Crystal  Symmetry  Method  Result
RbInSe$_{2}$  C2/c, #15  r2SCAN+rVV10  b-axis hole effective mass 1.3 m_0; m$_{h}$* along a 1.3 m_0; effective hole mass along the ab-plane normal 21 m_0
Zr$_{3}$O$_{3}$N$_{2}$  Cm, #8  r²SCAN  elastic constant C$_{46}$ -0.3 GPa
Cs$_{2}$Rb$_{2}$BeSb$_{2}$  R$\bar{3}$m, #166  r2SCAN+rVV10  Bader partial charge averaged over Cs sites 0.68 e; Bader partial charge averaged over Rb sites 0.74 e; Bader partial charge averaged over Be sites 1.35 e; Bader partial charge averaged over Sb sites -2.10 e
Ba3CaPa2N6  C2/m  r2SCAN shifted to the HSE06 gap  calculated energy difference ΔE (absorption onset minus band gap) 0.48 eV; direct-transition absorption onset at α = 10 × 10⁴ cm⁻¹ 2.48 eV; coefficient of direct absorption for 589 nm light 4.7 per μm; ideal solar cell efficiency η (thickness L = 0.5 μm, direct absorption) 18.6 %